C6H16Cl4MnN2 (P21/m) | r²SCAN+rVV10 | number of 2p electrons per carbon atom in filled states 2.9 | centroid of the occupied C 2p PDOS (E_VBM = 0) -6.07 eV | number of 3p electrons per chlorine atom in filled states 5.7 | centroid of the occupied Cl 3p PDOS (E_VBM = 0) -2.16 eV
InLaY2 (Imm2) | r²SCAN | number of 5s electrons per indium atom in filled states 1.2 | centre of gravity of the occupied In 5s states with respect to the Fermi energy -5.66 eV | number of 5p electrons per indium atom in filled states 2.3 | centre of gravity of the occupied In 5p states with respect to the Fermi energy -1.72 eV